First-principles data

Formula & Symmetry & Functional & Result \\
\hline
TlCuScF6 & C2 & r²SCAN+U & V$_{zz}$ at the Sc nucleus 1.96 ×10²¹ V/m²; asymmetry parameter η of the Sc EFG tensor 0.70; Sc quadrupolar coupling constant C$_Q$ (absolute value) 10.4 MHz; position of the highest-frequency peak in the scandium NQR spectrum 2.12 MHz \\
monoclinic La$_3$Au$_4$Al$_2$ & #12 & r2SCAN meta-GGA & V$_{zz}$ at the Al nucleus 2.10 ×10²¹ V/m²; asymmetry parameter η of the Al EFG tensor 0.68; Al quadrupolar coupling constant C$_Q$ (absolute value) 7.43 MHz; position of the highest-frequency peak in the aluminum NQR spectrum 2.07 MHz \\
tetragonal SrMg$_4$Au$_5$ & #123 & r2SCAN meta-GGA & V$_{zz}$ at the Sr nucleus -8.03 ×10²¹ V/m²; asymmetry parameter η of the Sr EFG tensor 0.00; Sr quadrupolar coupling constant C$_Q$ (absolute value) 59.2 MHz; position of the highest-frequency peak in the strontium NQR spectrum 9.87 MHz \\
orthorhombic YCu$_2$Al$_5$ & #71 & r2SCAN meta-GGA & V$_{zz}$ at the Y nucleus 6.31 ×10²¹ V/m²; asymmetry parameter η of the Y EFG tensor 0.20; V$_{zz}$ at the Cu nucleus -0.56 ×10²¹ V/m²; asymmetry parameter η of the Cu EFG tensor 0.99; Cu quadrupolar coupling constant C$_Q$ (absolute value) 2.97 MHz; position of the highest-frequency peak in the copper NQR spectrum 1.71 MHz \\
RbTlAgI3 & P21/m & r²SCAN+rVV10 & V$_{zz}$ at the Rb nucleus 1.97 ×10²¹ V/m²; asymmetry parameter η of the Rb EFG tensor 0.98; Rb quadrupolar coupling constant C$_Q$ (absolute value) 6.37 MHz; position of the highest-frequency peak in the rubidium NQR spectrum 3.66 MHz; V$_{zz}$ at the Tl nucleus 8.63 ×10²¹ V/m²; asymmetry parameter η of the Tl EFG tensor 0.34 \\
triclinic Ni$_2$Mn$_3$W(PO$_4$)$_6$ & #1 & r²SCAN+U & V$_{zz}$ at the W nucleus -4.57 ×10²¹ V/m²; asymmetry parameter η of the W EFG tensor 0.64 \\
orthorhombic SrLaCu$_4$ & #47 & r2SCAN meta-GGA & V$_{zz}$ at the Sr nucleus -1.28 ×10²¹ V/m²; asymmetry parameter η of the Sr EFG tensor 0.20; Sr quadrupolar coupling constant C$_Q$ (absolute value) 9.46 MHz; position of the highest-frequency peak in the strontium NQR spectrum 1.57 MHz; V$_{zz}$ at the La nucleus -4.50 ×10²¹ V/m²; asymmetry parameter η of the La EFG tensor 0.03 \\
stannite Cu$_2$HgSnS$_4$ & - & r2SCAN meta-GGA & V$_{zz}$ at the Cu nucleus -0.49 ×10²¹ V/m²; asymmetry parameter η of the Cu EFG tensor 0.00; Cu quadrupolar coupling constant C$_Q$ (absolute value) 2.63 MHz; position of the highest-frequency peak in the copper NQR spectrum 1.31 MHz; V$_{zz}$ at the Sn nucleus -2.85 ×10²¹ V/m²; asymmetry parameter η of the Sn EFG tensor 0.00 \\
monoclinic Fe$_2$VSe$_3$ & #11 & r²SCAN+rVV10 & V$_{zz}$ at the V nucleus 2.01 ×10²¹ V/m²; asymmetry parameter η of the V EFG tensor 0.10; V quadrupolar coupling constant C$_Q$ (absolute value) 2.53 MHz; position of the highest-frequency peak in the vanadium NQR spectrum 0.542 MHz \\
trigonal Ti$_4$Pd$_3$Zn$_2$ & #164 & r2SCAN meta-GGA & V$_{zz}$ at the Zn nucleus -0.01 ×10²¹ V/m² \\
Ba4SiAt4 & C2/m & r²SCAN+rVV10 & V$_{zz}$ at the Si nucleus 0.65 ×10²¹ V/m²; asymmetry parameter η of the Si EFG tensor 0.14 \\
monoclinic NaV(HPO$_4$)$_2$ & #15 & r²SCAN+U & V$_{zz}$ at the Na nucleus -1.56 ×10²¹ V/m²; asymmetry parameter η of the Na EFG tensor 0.26; Na quadrupolar coupling constant C$_Q$ (absolute value) 3.93 MHz; position of the highest-frequency peak in the sodium NQR spectrum 1.99 MHz; V$_{zz}$ at the V nucleus -7.27 ×10²¹ V/m²; asymmetry parameter η of the V EFG tensor 0.16 \\
La2NiPdSi4 & Amm2 & r2SCAN meta-GGA & V$_{zz}$ at the Ni nucleus 2.03 ×10²¹ V/m²; asymmetry parameter η of the Ni EFG tensor 0.48; Ni quadrupolar coupling constant C$_Q$ (absolute value) 7.94 MHz; position of the highest-frequency peak in the nickel NQR spectrum 4.12 MHz; V$_{zz}$ at the Pd nucleus 2.12 ×10²¹ V/m²; asymmetry parameter η of the Pd EFG tensor 0.77 \\
tetragonal Ti$_2$RhGe$_2$ & #127 & r2SCAN meta-GGA & V$_{zz}$ at the Ge nucleus 7.98 ×10²¹ V/m²; asymmetry parameter η of the Ge EFG tensor 0.22; Ge quadrupolar coupling constant C$_Q$ (absolute value) 37.8 MHz; position of the highest-frequency peak in the germanium NQR spectrum 6.28 MHz \\
monoclinic SrPd$_2$F$_6$ & #12 & r²SCAN+rVV10 & V$_{zz}$ at the Sr nucleus 5.16 ×10²¹ V/m²; asymmetry parameter η of the Sr EFG tensor 0.26; Sr quadrupolar coupling constant C$_Q$ (absolute value) 38.1 MHz; position of the highest-frequency peak in the strontium NQR spectrum 6.31 MHz \\
orthorhombic Mg$_{14}$CoCrO$_{16}$ & #47 & r²SCAN+U & V$_{zz}$ at the Co nucleus -4.37 ×10²¹ V/m²; asymmetry parameter η of the Co EFG tensor 0.70; Co quadrupolar coupling constant C$_Q$ (absolute value) 44.3 MHz; position of the highest-frequency peak in the cobalt NQR spectrum 9.00 MHz; V$_{zz}$ at the Cr nucleus 2.76 ×10²¹ V/m²; asymmetry parameter η of the Cr EFG tensor 0.04 \\
YZrNi4Ga2 & P-6m2 & r2SCAN meta-GGA & V$_{zz}$ at the Ga nucleus 10.6 ×10²¹ V/m²; asymmetry parameter η of the Ga EFG tensor 0.00; Ga quadrupolar coupling constant C$_Q$ (absolute value) 43.6 MHz; position of the highest-frequency peak in the gallium NQR spectrum 21.8 MHz \\
RbCuAuBr6 & P1 & r²SCAN+U+rVV10 & V$_{zz}$ at the Rb nucleus 3.20 ×10²¹ V/m²; asymmetry parameter η of the Rb EFG tensor 0.65; Rb quadrupolar coupling constant C$_Q$ (absolute value) 10.3 MHz; position of the highest-frequency peak in the rubidium NQR spectrum 5.52 MHz; V$_{zz}$ at the Cu nucleus -8.60 ×10²¹ V/m²; asymmetry parameter η of the Cu EFG tensor 0.24 \\
hexagonal LaMg$_2$In$_3$ & #194 & r2SCAN meta-GGA & V$_{zz}$ at the La nucleus -1.24 ×10²¹ V/m²; asymmetry parameter η of the La EFG tensor 0.00; La quadrupolar coupling constant C$_Q$ (absolute value) 6.19 MHz; position of the highest-frequency peak in the lanthanum NQR spectrum 1.33 MHz; V$_{zz}$ at the Mg nucleus 0.70 ×10²¹ V/m²; asymmetry parameter η of the Mg EFG tensor 0.00 \\
Sc8RuCu2 & C2/m & r2SCAN meta-GGA & V$_{zz}$ at the Ru nucleus 6.83 ×10²¹ V/m²; asymmetry parameter η of the Ru EFG tensor 0.69; Ru quadrupolar coupling constant C$_Q$ (absolute value) 76.0 MHz; position of the highest-frequency peak in the ruthenium NQR spectrum 21.2 MHz; V$_{zz}$ at the Cu nucleus -3.82 ×10²¹ V/m²; asymmetry parameter η of the Cu EFG tensor 0.32 \\
CaPdZn2Si & Imm2 & r2SCAN meta-GGA & V$_{zz}$ at the Ca nucleus -0.39 ×10²¹ V/m²; asymmetry parameter η of the Ca EFG tensor 0.30; Ca quadrupolar coupling constant C$_Q$ (absolute value) 0.385 MHz; position of the highest-frequency peak in the calcium NQR spectrum 0.082 MHz; V$_{zz}$ at the Pd nucleus -1.87 ×10²¹ V/m²; asymmetry parameter η of the Pd EFG tensor 0.84 \\
tetragonal ordered Ta$_{1.5}$Nb$_{0.5}$Mn & #123 & r2SCAN meta-GGA & V$_{zz}$ at the Nb nucleus 3.75 ×10²¹ V/m²; asymmetry parameter η of the Nb EFG tensor 0.00; Nb quadrupolar coupling constant C$_Q$ (absolute value) 29.0 MHz; position of the highest-frequency peak in the niobium NQR spectrum 4.83 MHz; V$_{zz}$ at the Mn nucleus -1.99 ×10²¹ V/m²; asymmetry parameter η of the Mn EFG tensor 0.00 \\
hexagonal Sc$_3$CuAl$_3$Sn$_2$ & #189 & r2SCAN meta-GGA & V$_{zz}$ at the Sn nucleus -10.5 ×10²¹ V/m²; asymmetry parameter η of the Sn EFG tensor 0.00 \\
orthorhombic Nb$_3$Ni & #65 & r2SCAN meta-GGA & V$_{zz}$ at the Ni nucleus -1.83 ×10²¹ V/m²; asymmetry parameter η of the Ni EFG tensor 0.86; Ni quadrupolar coupling constant C$_Q$ (absolute value) 7.16 MHz; position of the highest-frequency peak in the nickel NQR spectrum 4.00 MHz \\
monoclinic Rb$_2$KSbCl$_6$ & #14 & r²SCAN+rVV10 & V$_{zz}$ at the Rb nucleus -1.82 ×10²¹ V/m²; asymmetry parameter η of the Rb EFG tensor 0.44; Rb quadrupolar coupling constant C$_Q$ (absolute value) 5.89 MHz; position of the highest-frequency peak in the rubidium NQR spectrum 3.03 MHz; V$_{zz}$ at the K nucleus 0.57 ×10²¹ V/m²; asymmetry parameter η of the K EFG tensor 0.35 \\
Na2Tl2MnO6 & C2/m & r2SCAN meta-GGA & V$_{zz}$ at the Na nucleus -1.41 ×10²¹ V/m²; asymmetry parameter η of the Na EFG tensor 0.13; Na quadrupolar coupling constant C$_Q$ (absolute value) 3.55 MHz; position of the highest-frequency peak in the sodium NQR spectrum 1.78 MHz; V$_{zz}$ at the Tl nucleus 17.7 ×10²¹ V/m²; asymmetry parameter η of the Tl EFG tensor 0.14 \\
orthorhombic Sr$_5$Ge$_2$P$_6$ & #55 & r²SCAN+rVV10 & V$_{zz}$ at the Ge nucleus -4.84 ×10²¹ V/m²; asymmetry parameter η of the Ge EFG tensor 0.74; Ge quadrupolar coupling constant C$_Q$ (absolute value) 22.9 MHz; position of the highest-frequency peak in the germanium NQR spectrum 3.65 MHz \\
rhombohedral NaLi$_6$TaO$_6$ & #166 & r2SCAN meta-GGA & V$_{zz}$ at the Na nucleus -0.42 ×10²¹ V/m²; asymmetry parameter η of the Na EFG tensor 0.00; Na quadrupolar coupling constant C$_Q$ (absolute value) 1.06 MHz; position of the highest-frequency peak in the sodium NQR spectrum 0.531 MHz; V$_{zz}$ at the Li nucleus 0.22 ×10²¹ V/m²; asymmetry parameter η of the Li EFG tensor 0.27 \\
tetragonal Y$_2$Pd$_{14}$B$_5$ & #141 & r2SCAN meta-GGA & V$_{zz}$ at the Y nucleus -3.68 ×10²¹ V/m²; asymmetry parameter η of the Y EFG tensor 0.31 \\
orthorhombic Fr$_3$BrF$_2$ & #71 & r²SCAN+rVV10 & V$_{zz}$ at the Br nucleus 1.87 ×10²¹ V/m²; asymmetry parameter η of the Br EFG tensor 0.00; Br quadrupolar coupling constant C$_Q$ (absolute value) 14.0 MHz; position of the highest-frequency peak in the bromine NQR spectrum 6.98 MHz; V$_{zz}$ at the F nucleus 0.39 ×10²¹ V/m²; asymmetry parameter η of the F EFG tensor 0.30 \\
rhombohedral TlClO$_3$ & #160 & r2SCAN meta-GGA & V$_{zz}$ at the O nucleus 18.6 ×10²¹ V/m²; asymmetry parameter η of the O EFG tensor 0.08; O quadrupolar coupling constant C$_Q$ (absolute value) 11.5 MHz; position of the highest-frequency peak in the oxygen NQR spectrum 3.46 MHz \\
γ-GeTe & Pnma & r²SCAN+rVV10 & V$_{zz}$ at the Ge nucleus 1.04 ×10²¹ V/m²; asymmetry parameter η of the Ge EFG tensor 0.83; Ge quadrupolar coupling constant C$_Q$ (absolute value) 4.95 MHz; position of the highest-frequency peak in the germanium NQR spectrum 0.777 MHz; V$_{zz}$ at the Te nucleus -4.35 ×10²¹ V/m²; asymmetry parameter η of the Te EFG tensor 0.02 \\